DFT results

a Cu<sub>2</sub>SnTe<sub>3</sub>(010) (Imm2)/ZnS(110) (F-43m) stack was studied in r2SCAN+rVV10 with HSE06 band edges (remark: this method failed a lab check: a barrier's change between two metals on one substrate), where its electron barrier equals 1.49 eV and its hole barrier equals 1.91 eV.
trigonal Al<sub>4</sub>CuAg<sub>2</sub>Pt (P3m1) was studied in DFT-PBEsol, where its lowest optical phonon at the zone centre (negative if imaginary) equals 24.34 cm⁻¹.
Within r2SCAN+rVV10, monoclinic SnCdAg<sub>2</sub>Se<sub>2</sub>S<sub>2</sub> (C2) is found to have a volume of 26 Å³ per atom.
Within DFT-r2SCAN, orthorhombic Ir<sub>2</sub>Rh<sub>2</sub>FeY<sub>2</sub>B<sub>4</sub> (Fmmm) is found to have a mean Bader charge (Y) of 1.79 e, a mean Bader charge (Fe) of -0.04 e, a mean Bader charge (Rh) of -0.62 e, a mean Bader charge (Ir) of -0.75 e and a mean Bader charge (B) of -0.20 e.
monoclinic AlCs<sub>2</sub>P<sub>3</sub>O<sub>10</sub> (P2<sub>1</sub>/c) was studied in DFT-r2SCAN, where its shear modulus equals 17.7 GPa, its Young's modulus equals 44.6 GPa, its Poisson ratio equals 0.26, its density equals 3.46 g/cm³, its hydrostatic bulk modulus equals 28.4 GPa and its universal anisotropy index equals 1.2.
orthorhombic Mg<sub>4</sub>La<sub>3</sub>Ca (Pmmm) was studied in DFT-r2SCAN, where its bulk modulus equals 32 GPa.
tetragonal ordered In<sub>0.6</sub>Ga<sub>0.4</sub>N (I-4m2) was studied in PET-OMAD-S (machine-learned potential), where its lowest optical phonon at the zone centre (negative if imaginary) equals 80.78 cm⁻¹, its mean lattice thermal conductivity at 300 K equals 58.37 W/(m K), its lattice thermal conductivity across the c axis at 300 K equals 68.45 W/(m K) and its mean lattice thermal conductivity at 300 K with a single isotope of each element equals 60.42 W/(m K).
Within DFT-r2SCAN, YAg(SO4)2 (P21/m) (remark: without LO-TO splitting) is found to have a highest zone-center phonon frequency of 1262 cm⁻¹.
Within HSE06+SOC, negative charge carriers (e⁻) in hexagonal Al<sub>2</sub>SrO<sub>4</sub> (P6<sub>3</sub>) is found to have a highest power factor over relaxation time (300 K) of 2.7 ×10¹⁰ W/(m K² s), a highest power factor over relaxation time (600 K) of 7.5 ×10¹⁰ W/(m K² s) and a highest power factor over relaxation time (900 K) of 14 ×10¹⁰ W/(m K² s).
Negative charge carriers (e⁻) in elpasolite ScNaCs<sub>2</sub>F<sub>6</sub> (Fm-3m) was studied in r2SCAN+SOC (remark: The electrons are so heavy that they may hop rather than move in bands, which the calculation assumes), where its Seebeck coefficient at 600 K (doping 1e+18 per cm³) equals -887 μV/K, its Seebeck coefficient at 600 K (doping 1e+19 per cm³) equals -688 μV/K, its Seebeck coefficient at 600 K (doping 1e+20 per cm³) equals -490 μV/K and its Seebeck coefficient at 600 K (doping 1e+21 per cm³) equals -290 μV/K.
rhombohedral Cu<sub>2</sub>MgBa<sub>2</sub> (R-3m) was studied in r2SCAN+rVV10 (remark: elastically unstable), where its density equals 4.22 g/cm³.
defect antifluorite CoLi<sub>6</sub>O<sub>4</sub> was studied in r2SCAN+U, where its distance to the next valence band of its spin equals 0.10 eV.
MgLa2GeO6 (R-3) (at 20 GPa) was studied in DFT-r2SCAN, where its calculated band gap equals 4.8 eV.
CdSiAs<sub>2</sub>(110) (I-42d) on top of AlGaAs<sub>2</sub>(112) (P-4m2) [zincblende (110)], lattice match 3 was studied in r2SCAN+rVV10 (remark: not checked against measurements), where its valence offset (film less substrate) equals 0.07 eV and its conduction offset (film less substrate) equals -0.18 eV.
Within DFT-r2SCAN, hexagonal Hf<sub>2</sub>N<sub>2</sub>Se (P6<sub>3</sub>/mmc) (+1.5% biaxial strain in the (0001) plane, other dimensions held) is found to have an energy relative to the unstrained cell of 8.633 meV/atom and a mean in-plane stress, positive in tension of 5.951 GPa.
Within PBEsol+DMFT, La2NiCuGe2 (P-6m2) is found to have a largest lasting moment of a d shell in the paramagnet of 0.072 μB, a largest instantaneous moment of a d shell of 1.021 μB and a mass enhancement of the quasiparticles of 1.115.
Within M06-SX, orthorhombic TaInO<sub>4</sub> (Cmcm) is found to have a calculated smallest direct gap of 5.469 eV.
tetragonal IrRhZrY (P4mm) was studied in DFT-r2SCAN, where its field gradient Vzz (Y) equals -4.73 ×10²¹ V/m², its field gradient's asymmetry (Y) equals 0.00, its field gradient Vzz (Zr) equals 0.36 ×10²¹ V/m², its field gradient's asymmetry (Zr) equals 0.00, its quadrupole coupling size (Zr) equals 1.52 MHz and its highest NQR line (Zr) equals 0.457 MHz.
Fe4As5O13 (P-1) was studied in DFT-HSE06, where its electronic permittivity equals 4.18, its refractive index equals 2.04, its birefringence equals 0.148, its reflectance below the gap equals 0.118 and its electronic polarisability equals 37.0 Å³ per formula unit.
rhombohedral CsAtF<sub>2</sub> (R-3m) was studied in DFT-r2SCAN, where its calculated least direct gap equals 2.45 eV, its calculated band gap with spin-orbit coupling equals 1.84 eV and its calculated least direct gap with spin-orbit coupling equals 1.86 eV.
Within DFT-r2SCAN, monoclinic GaPO<sub>2</sub>S<sub>2</sub> (C2) is found to have a bulk modulus of 32 GPa.
SiGeC2 (P3m1) was studied in DFT-PBEsol, where its hole mass (harmonic mean over directions) equals 0.571 m_e.
monoclinic C<sub>13</sub>H<sub>14</sub>N<sub>2</sub>O<sub>4</sub> (P2<sub>1</sub>) was studied in r2SCAN+rVV10, where its elastic constant (C11) equals 27.9 GPa, its elastic constant (C12) equals 10.2 GPa, its elastic constant (C13) equals 12.8 GPa, its elastic constant (C22) equals 26.7 GPa, its elastic constant (C23) equals 8.9 GPa and its elastic constant (C33) equals 21.3 GPa.
Within r2SCAN+rVV10 with HSE06 band edges, SrMg<sub>2</sub>Sb<sub>2</sub>(0001) (P-3m1) on top of RbTmS<sub>2</sub>(0001) (R-3m) (remark: 4f levels left out) is found to have a valence offset (film less substrate) of -0.93 eV and a conduction offset (film less substrate) of -2.82 eV.